First-principles data

Formula & Space group & Functional & Remark & Result \\
\hline
trigonal LaHf2N3 & P-3m1, no. 164 & r2SCAN & - & formation enthalpy -1.85 eV/atom \\
trigonal FeMoTe2 & P3m1, no. 156 & r²SCAN+rVV10 & - & largest sphere-integrated spin magnetisation 1.41 Bohr magnetons \\
junction between LaAlO3 and YGaO3 on YGaO3(001) & - & a dielectric-dependent hybrid with spin–orbit coupling & - & ΔEv (LaAlO3 relative to YGaO3) 0.226 eV; computed band gap of LaAlO3 5.652 eV; computed band gap of YGaO3 6.492 eV \\
AgAl(SeO4)2 & C2/m & r2SCAN & - & elastic tensor component C46 14.7 GPa \\
monoclinic Au6Sn5 & C2/c, no. 15 & SG4 & doubtful: it includes the strain energy of another functional's geometry & formation enthalpy -0.16 eV/atom \\
orthorhombic CuHgSeCl & Pbam, no. 55 & r2SCAN & - & density of states effective mass for electrons 0.35 m_0; effective density of states in the conduction band at 300 K 5.2e+18 cm⁻³; energy difference between the first and second conduction bands 0.23 eV; mh 0.81 m_0; hole DOS mass mdh 1.6 m_0; VB effective density of states at 300 K 5.2e+19 cm⁻³ \\
rhombohedral Y6SeO12 & R-3, no. 148 & HSE06 & - & ε∞ 3.77; real part of the refractive index 1.94; birefringence δ 0.022; sub-bandgap reflectance 0.102; electronic polarizability volume 28.7 Å³ per formula unit \\
SrCa(O2)2 & C2 & r²SCAN with spin–orbit coupling & - & energy separation of the spin-split valence bands 0.00 meV; spin-splitting energy ΔE (CB) 1 meV \\